Computed values

At the r2SCAN meta-GGA level, NbCr₄Al₈ (I4/mmm) shows a magnetization M of 0.00 Bohr magnetons per atom.
According to r2SCAN meta-GGA, Zr₆PtSi₂ (P6̄2m) has a Si-site V_zz of 2.01 ×10²¹ V/m² and a η_Q(Si) of 0.00.
According to r2SCAN meta-GGA, ScOs₂Sb (Fm3̄m) has an atomic volume of 16.2 A^3/atom.
At the r2SCAN meta-GGA level, lithium dysprosium tungstate (LiDyW₂O₈) (P2/c) shows a shear modulus G of 35.6 GPa, a Young's modulus E of 94.5 GPa, a Poisson ratio (ν) of 0.33, a crystal density of 7.62 g cm⁻³, a B of 78.7 GPa and a universal anisotropy factor A_U of 3.4.
At the r2SCAN meta-GGA level, MgCo₆Ge₆ (P6/mmm) shows a Mg-site V_zz of -1.10 ×10²¹ V/m², a η_Q(Mg) of 0.00, a magnitude of the Mg quadrupole coupling constant of 5.27 MHz, a highest ν_NQR(Mg) of 1.58 MHz, a Co-site V_zz of -2.51 ×10²¹ V/m² and a η_Q(Co) of 0.63.
According to HSE06 hybrid DFT, the point defect Mn(W)⁰ in manganese(II) tungstate (MnWO₄) (P1̄) (36-atom supercell) has a density of states within about 0.4 eV of the Fermi energy of 0.000 states/eV per atom, a total magnetization of the cell of 3 μ_B and a maximum local spin moment of 4.437 μ_B.
At the r2SCAN meta-GGA level, CaTaNb₂O₈ (Cmmm) shows a Ca-site V_zz of 2.54 ×10²¹ V/m², a η_Q(Ca) of 0.15, a magnitude of the Ca quadrupole coupling constant of 2.50 MHz, a highest ν_NQR(Ca) of 0.535 MHz and a Ta-site V_zz of 11.5 ×10²¹ V/m².
At the HSE06 hybrid DFT level, F on O's site next to a vacancy of La in hexagonal La2O3 (P-3m1) (remark: F_O–v_La can rearrange into a lower defect; shallow levels aren't counted) shows a most negative thermodynamically stable charge state of -4 e.
According to r2SCAN meta-GGA, Mg₂RhAl₄Ge₂ (I4/mmm) has a lightness in the CIE L*a*b* color space of 78, a CIE a* of 0.00, a b* (CIELAB color) of -8 and a chroma (C*_ab) of 8.
At the r2SCAN meta-GGA level, AgPd(SO₄)₂ (C2/m) (at 300 kelvin) shows a C_V per unit volume of 2.18 MJ/(m³ K).
At the PET-OMat-S (machine-learned potential) level, gamma'-MoC (P63/mmc) (on the lattice of MoN) shows a lowest optical phonon frequency at Γ (imaginary shown as negative) of 128.3 1/cm.
According to DD-r²SCANH, Al2BP3 (Imm2) (+2.25% biaxial strain in the (001) plane) has a theoretical band gap of 1.61 eV.
At the r²SCAN+U level, LiGaUBr₆ (P3̄1c) shows an average partial charge on lithium by Bader partitioning of 0.92 e, an average partial charge on gallium by Bader partitioning of 0.73 e, an average partial charge on uranium by Bader partitioning of 2.27 e and an average partial charge on bromine by Bader partitioning of -0.65 e.
According to HSE06 hybrid DFT, U₂Ir₂In (100) (P4/mbm) (t_film = 7.6 Å) (remark: doubtful: it includes the strain energy of another functional's geometry) has a specific surface energy of 1.63 J/m^2.
At the DFT-LDA level, Pb₂Sn₂S₃Se (Cm) (remark: doubtful: it includes the strain energy of another functional's geometry) shows an enthalpy of formation of -0.54 eV per atom.
According to r2SCAN meta-GGA, interfacial S occupying the N site at the Pt(311)/GaN(101̄0) contact (2.02×10¹⁴ cm⁻²) (remark: a lone dopant may differ; an idealized interface; this method failed its lab check on Si and Ge) has an n-type Schottky barrier height of 0.92 eV and a p-type Schottky barrier height of 1.44 eV.
According to r2SCAN meta-GGA, BaMg2In3 (Cmcm) has a real permittivity ε′ at 633 nm of -10 and an imaginary part of the dielectric constant at a wavelength of 633 nm of 27.
According to r2SCAN meta-GGA, Ba₂MgAu₃ (Fmmm) has a lightness in the CIE L*a*b* color space of 80, a CIE a* of -4, a b* (CIELAB color) of 15 and a chroma (C*_ab) of 15.
At the r2SCAN meta-GGA level, ZrTa₂NbB₄ (Pmm2) shows an average partial charge on zirconium by Bader partitioning of 1.49 e, an average partial charge on tantalum by Bader partitioning of 0.99 e, an average partial charge on niobium by Bader partitioning of 1.10 e and an average partial charge on boron by Bader partitioning of -1.14 e.
At the HSE06 hybrid DFT level, NaHoSe₂ (101̄4) (R3̄m) (NaHoSe₂-terminated, with NaHoSe₂ beneath, from the bulk band edges) (remark: 4f levels left out) shows a valence band maximum below the vacuum level of 5.49 eV.
At the r2SCAN meta-GGA level, Ca2BiIrO6 (R-3) shows an occupation n_6s per Bi atom of 1.7, a Bi 6s-band center vs. VBM (occupied states) of -9.13 eV, an occupation n_6p per Bi atom of 1.3, a Bi 6p-band center vs. VBM (occupied states) of -5.13 eV, an occupation n_5d per Ir atom of 6.4 and an Ir 5d-band center vs. VBM (occupied states) of -4.43 eV.
At the r²SCAN+rVV10 level, YInHfTe₅ (P1̄) shows an atomic volume of 34.4 A^3/atom.
According to r²SCAN+rVV10, the trigonal SnS₂ (0001)/orthorhombic Cu₂CdGeS₄ (010) interface has a work of interfacial separation of 0.345 J/m^2, a shortest distance across the interface of 2.31 Å and an interfacial dipole energy of 0.250 eV.
According to r²SCAN+SOC, Hf₂ZrRh (P4/mmm) has an atomic volume of 19.7 A^3/atom.